| Compound | Symmetry | Functional | Result |
|---|---|---|---|
| TlCaBr3 | Pnma | DFT (r2SCAN) | unit cell volume (Z = 4) 672.4 Å³ |
| bcc Ag | - | DFT (r2SCAN) | unit cell volume (2 atoms) 34.88 Å³; volume per atom 17.44 Å³ |
| barium chromium osmium oxide (Ba2CrOsO6) | P-6m2 | r2SCAN+U | unit cell volume (Z = 4) 542.8 Å³ |
| ScCu5 intermetallic | F-43m | DFT-PBEsol | unit cell volume (Z = 4) 309.9 Å³ |
| Zr2SSeTe2 | R3m | rVV10 | unit cell volume (hexagonal axes) 502.6 Å³; number of formula units Z 3 |
| chalcopyrite LiGaSe2 | - | DFT (r2SCAN) | unit cell volume 373.4 Å³; number of atoms in the cell 16 |
| sodium scandium lead oxide (NaScPb2O6) | R3 | vdW-DF-C09 | unit cell volume (hexagonal axes) 408.2 Å³; number of formula units Z 3 |
| CsCl-type ZrOs | - | DFT (r2SCAN) | unit cell volume (Z = 1) 35.08 Å³ |
| magnesium chromium oxide (MgCr2O6) | Amm2 | r2SCAN+U | unit cell volume (18 atoms) 261.9 Å³ |
| TlYZnSe3 | Cmcm | r2SCAN+rVV10 | unit cell volume (Z = 4) 636.2 Å³; volume per atom 26.51 Å³ |
| FePtPdNi intermetallic | Pmmm | EAM (force field) | unit cell volume 51.48 Å³; number of atoms in the cell 4 |
| Re5B6 | P63/mmc | DFT-PBEsol | unit cell volume (Z = 2) 221.3 Å³; volume per atom 10.06 Å³ |